[DFT-PBEsol] WIr5 (Cmmm): cell volume V (Z = 2) = 171.2 Å³, volume per atom = 14.27 Å³
[DFT-PBEsol] TiNbMoCo (F-43m): unit cell volume = 231.8 Å³, number of formula units Z = 4